Computed values

formula, symmetry, functional, result
monoclinic KBr2, "C2/m, no. 12", GGA-PBEsol, cell volume V 486.5 Å³; number of atoms in the cell 12; volume per atom 40.54 Å³
orthorhombic TiRuCoAl, "Pmmm, no. 47", HSEsol, cell volume V 50.28 Å³; number of atoms in the cell 4; volume per atom 12.57 Å³
C14H16O2, P-1, r2SCAN+rVV10, cell volume V 506.2 Å³; number of atoms in the cell 64
orthorhombic WRe2Ni, "Cmcm, no. 63", r²SCAN, cell volume V 222.7 Å³; number of atoms in the cell 16
orthorhombic Sr2YInTe5, "Cmc21, no. 36", r2SCAN+rVV10, cell volume V 1222 Å³; number of formula units Z 4
orthorhombic Mg2Cd3SSe4, "Imm2, no. 44", PET-MAD-S 1.6+D3(BJ) (machine-learned potential), cell volume V 532.1 Å³; number of atoms in the cell 20
molybdenum (Mo), -, PW91, cell volume V (2 atoms) 31.55 Å³
defect chalcopyrite CdAl2Te4, "I-4, no. 82", MACE-MPA-0 (machine-learned potential), cell volume V 477.4 Å³; number of atoms in the cell 14
iridium (Ir), -, r²SCAN, cell volume V 57.19 Å³; number of atoms in the cell 4
monoclinic GeTa2Te6, "C2/c, no. 15", r2SCAN+rVV10, cell volume V 1170 Å³; number of atoms in the cell 36
aluminium nitride (AlN), -, GGA-PBEsol, cell volume V 41.88 Å³; number of formula units Z 2
monoclinic BGSe (BaGa4Se7), "Pc, no. 7", rVV10, cell volume V 659.5 Å³; number of atoms in the cell 24; volume per atom 27.48 Å³
orthorhombic Cu2ZrF8, "I222, no. 23", r2SCAN+U, cell volume V 271.3 Å³; number of atoms in the cell 22
rhombohedral ordered InSe0.5S0.5, "R3m, no. 160", optB88-vdW, "cell volume V (hexagonal axes, 12 atoms) 353.3 Å³; volume per atom 29.44 Å³"
rhombohedral Mn3TiO6, "R3, no. 146", GGA-PBE, cell volume V (hexagonal axes) 314.4 Å³; number of atoms in the cell 30
monoclinic K2AcScSe4, "P2/m, no. 10", GGA-PBEsol, cell volume V (Z = 1) 236.4 Å³